formula  space group  theory  result
ZrCo2Pt  P4/mmm  DFT (r2SCAN)  ε2^inter(0.5 eV) 23; ε2^inter(0.75 eV) 12; ε2^inter(1 eV) 14; ε2^inter(1.25 eV) 19; ε2^inter(1.5 eV) 22; ε2^inter(2 eV) 39
YMnAl  Imma  DFT (r2SCAN)  ε2^inter(3 eV) 11; ε2^inter(5 eV) 8.0